First-principles data

Within r2SCAN+D3(BJ), Hf4SSe9Ti in P3m1 (remark: doubtful: the gap is so narrow that the bands may be inverted) is found to have a CBM effective mass of 0.37 m_e. Within r²SCAN, Ca8N4S in F-43m (at 300 kelvin) is found to have a phonon frequency below which 50% of the heat is carried of 54 cm⁻¹ and a phonon frequency below which 90% of the heat is carried of 131 cm⁻¹. quaternary Heusler CoCrFeGa in F-43m was studied in SCAN (remark: doubtful: the cells may be in different spin or electronic states, so their differences needn't come from the stated change), where its DOS within ~0.2 eV of EF equals 1.120 states/eV per atom, its avg. Fermi velocity vF equals 2.038 10⁵ m/s, its spin polarization near the Fermi level equals -15.54 % and its largest on-site spin moment equals 2.163 Bohr magnetons. Within r²SCAN, CuLa2Sn2 in C2/m is found to have an average net Bader charge per La atom of 1.31 e, an average net Bader charge per Cu atom of -0.48 e and an average net Bader charge per Sn atom of -1.07 e.